* Ba2ZnV2O8 (No. 14): HSEsol computed band-gap energy 5.29 eV
* Cu2ZnIn2S5 (No. 8), F_S, 2a site (0.5, 0, 0.77), most favorable growth conditions for the defect: r2SCAN with HSE06 band edges formation energy ΔE_f with the Fermi level at the center of the bandgap 0.89 eV
* Zn4Ti3Ge3O16 (No. 1): DFT (r2SCAN) energy relative to competing phases 45 meV per atom
* MnFeV4O12 (No. 5): hybrid DFT (HSE06) computed min. direct gap 1.96 eV
* Ba2RhCu (R3m): r2SCAN+rVV10 shear modulus μ 6.4 GPa, Young's modulus 17.5 GPa, Poisson ratio 0.37, ρ 5.31 g/cc, bulk modulus under hydrostatic loading 19.6 GPa, universal anisotropy index A^U 18
* Hf2Ir2CoNiAl2 (No. 115), uniaxially strained by +2% along [100], zero transverse strain: DFT (PBEsol) net magnetization 0.13 μB per atom
* amorphous Al75Hf25 oxynitride with 12% N: r2SCAN+rVV10 (remark: a learned potential made the glass; this method failed its lab check; its conductivities tend to be low) 100 K thermal conductivity by the Allen-Feldman (AF) method 0.391 W/(m K), 150 K thermal conductivity by the Allen-Feldman (AF) method 0.616 W/(m K), 200 K thermal conductivity by the Allen-Feldman (AF) method 0.798 W/(m K), 250 K thermal conductivity by the Allen-Feldman (AF) method 0.935 W/(m K), 400 K thermal conductivity by the Allen-Feldman (AF) method 1.17 W/(m K), 500 K thermal conductivity by the Allen-Feldman (AF) method 1.25 W/(m K)
* NaTaOCl4 (No. 5): r2SCAN+rVV10 exfoliation energy 12.6 meV Å⁻², E_exf 47 meV per atom, monolayer ionization potential 8.24 eV
* Rh3GeB (No. 127): DFT (r2SCAN) Fermi-level density of states 0.18 per eV per atom
* Ba2Zn3Ge (No. 69): DFT (r2SCAN) Ba 5p orbital occupancy per atom 6.0, occupied Ba 5p band centre relative to E_F -13.90 eV, Zn 3d orbital occupancy per atom 10, occupied Zn 3d band centre relative to E_F -7.42 eV, Ge 4s orbital occupancy per atom 1.8, occupied Ge 4s band centre relative to E_F -8.05 eV
* NiIr2Cu3 (No. 47): rMS-RPBEl average DOS within approximately ±0.2 eV of the Fermi level 0.915 states/eV per atom
* Ba(PF6)F (No. 2), Ho_Ba: r2SCAN with HSE06 band edges (remark: 4f levels left out) transition level ε(+/-) measured from the VBM 5.50 eV, transition level ε(+/-) measured down from the CBM 3.18 eV
* LuSc2Pd4Si4 (No. 71): DFT (r2SCAN) V_zz at the Lu nucleus -5.32 ×10²¹ V/m², EFG asymmetry (Lu) 0.76, modulus of the lutetium nuclear quadrupole coupling e²Qq/h 449 MHz, highest Lu NQR frequency 90.3 MHz, V_zz at the Sc nucleus 0.97 ×10²¹ V/m², EFG asymmetry (Sc) 0.55
* Ba2RhN2 (No. 139), (001)-oriented surface, terminated by BaN over Rh: DFT (r2SCAN) surface energy σ 0.52 J/m²
* C14H28N4O18S2V2 (No. 2): r2SCAN+rVV10 C 2p orbital occupancy per atom 2.4, normalized first moment of the occupied C 2p projected density of states about the VBM -6.22 eV, O 2p orbital occupancy per atom 4.7, normalized first moment of the occupied O 2p projected density of states about the VBM -4.36 eV, S 3p orbital occupancy per atom 1.2, normalized first moment of the occupied S 3p projected density of states about the VBM -7.22 eV
* hexagonal NbN (10-10)/cubic SrTiO3 (100): r2SCAN+rVV10 (remark: this method failed a lab check: work of separation) work of separation 0.849 J/m²
* VCrIrPt (No. 47): DFT (r2SCAN) formation energy per atom -0.47 eV per atom
* Sr2ZnTaO6 (C2/m): DFT (r2SCAN) V_zz at the Sr nucleus -2.40 ×10²¹ V/m², EFG asymmetry (Sr) 0.51, modulus of the strontium nuclear quadrupole coupling e²Qq/h 17.7 MHz, highest Sr NQR frequency 2.89 MHz, V_zz at the Zn nucleus 0.26 ×10²¹ V/m², EFG asymmetry (Zn) 0.58
* RbScZnBr4Cl2 (No. 5): DFT (PBEsol) maximum zone-centre vibrational frequency of the computational cell 297.5 cm-1, enthalpy of mixing ΔH_mix from the P312 end members RbScZnBr6 and RbScZnCl6 0.179 meV per atom
* HfPdAu2 (Pmmn): r2SCAN+rVV10 cell volume per atom 17.0 Å3/atom
* Ca8Bi3Sb3 (No. 5), T = 300 K: r2SCAN+rVV10 (remark: metallic, and in good metals electrons carry most of the heat; the lattice part leaves out scattering by electrons, so may be too high) lattice thermal conductivity along the a axis 1.0 W/(m K), b-direction phonon thermal conductivity k_ph 0.99 W/(m K), lattice thermal conductivity along [001] 1.0 W/(m K)
* RuAsO4 (No. 109): DFT (r2SCAN) ħω_p 0.77 eV, rms band velocity at the Fermi level 1.64 ×10⁵ m/s, ρ_0λ product 163 ×10⁻¹⁶ Ω m², minimum plasma energy ħω_p 0.59 eV, highest plasma frequency ω_p in any direction 0.84 eV, resistivity scaling figure of merit ρλ for the best axis 140 ×10⁻¹⁶ Ω m²
* Ag6MgF8 (No. 148): DFT (r2SCAN) ⟨q_Bader⟩(Ag) 0.74 e, ⟨q_Bader⟩(Mg) 1.79 e, ⟨q_Bader⟩(F) -0.78 e
* TiNbFe4 (No. 216), Fe_Nb^0, 24-atom host supercell: PBEsol+DMFT largest long-lived d-shell local moment in the paramagnetic state 2.279 μ_B, largest instantaneous d-shell moment m_inst 2.628 μ_B